DFT results

| formula | space group | method | result |
|---|---|---|---|
| orthorhombic ScTaO4 (scandium tantalate) | Cmmm, orthorhombic | PBEsol | volume of the conventional unit cell (Z = 2) 142.0 Å³ |
| rhombohedral Ga5InN6 | R3, rhombohedral | PBEsol | volume of the unit cell (hexagonal axes) 431.7 Å³; number of atoms in the cell 36 |
| monoclinic RhV2S6 | C2/m, monoclinic | r2SCAN+rVV10 | volume of the unit cell 310.5 Å³; number of atoms in the cell 18 |
| TaIrGe | Pnma | r2SCAN | volume of the unit cell (Z = 4) 185.3 Å³; volume per atom 15.44 Å³ |
| orthorhombic CsSrCl3 (cesium strontium chloride) | Cmcm, orthorhombic | PET-MAD-S 1.6 (machine-learned potential) | unit cell volume 689.1 Å³; number of atoms in the cell 20 |
| Ga2AlN2Sb | P3m1 | PET-MAD-S 1.6 (machine-learned potential) | unit-cell volume (Z = 2) 194.1 Å³ |
| cubic ZrTiF6 | Fm-3m, cubic | PBE | volume of the conventional unit cell 557.1 Å³; number of formula units Z 4 |
| 3R-MoSSe | R3m, rhombohedral | optB88-vdW | unit-cell volume (hexagonal axes, 9 atoms) 176.0 Å³ |